Computed values

## Ti3CoS6 (space group R-3, rhombohedral)
GGA-PBEsol results
formation energy: -1.31 eV per atom

## RuCoAl2 (space group Cmmm)
HSE06 results
remark: doubtful: it includes the strain energy of another functional's geometry
formation energy: -0.67 eV per atom

## Rb3Ho3HfS8 (space group R-3m, rhombohedral)
r2SCAN+rVV10 results
formation energy: -2.12 eV per atom

## Au2GaTe3 (space group Cc, monoclinic)
PBEsol+D3(BJ) results
remark: doubtful: it includes the strain energy of another functional's geometry
formation energy: -0.04 eV per atom

## La5PdTe4 (space group I4/mmm, tetragonal)
r2SCAN+rVV10 results
formation energy: -1.58 eV per atom

## NaCl-type thorium mononitride
GGA-PBEsol results
formation energy: -1.69 eV per atom
measured: formation enthalpy = -93.5 kcal/mol, or -2.03 eV/atom (single crystal, 298 K)

## Na5InCl8 (space group Cmmm, orthorhombic)
r2SCAN+rVV10 results
formation energy: -1.95 eV per atom

## Nb2Ir3Ru3 (space group P-3m1, trigonal)
HSE06 results
formation energy: -0.51 eV per atom

## CdTeSe2 (space group P21, monoclinic), no spin
HSE06+D3 results
formation energy: -0.21 eV per atom

## KAu3S2 (space group R-3m)
GGA-PBEsol results
formation energy: -0.18 eV per atom

## W2Ni (space group I4/mcm, tetragonal)
HSE06 results
formation energy: 0.24 eV per atom

## Ba3AuI2 (space group C2/m, monoclinic)
r2SCAN+rVV10 results
formation energy: -1.32 eV per atom